[r²SCAN] cubic Ca6SbO8 (Fm-3m): nearest-neighbour Sb–O distance = 2.14 angstrom, nearest-neighbour Ca–O distance = 2.39 angstrom
[r²SCAN] enargite-type copper selenophosphate, biaxially strained by -1% in the (001) plane: strain-induced change in total energy = 2.034 meV/atom, ⟨σ∥⟩ (tension positive) = -1.473 GPa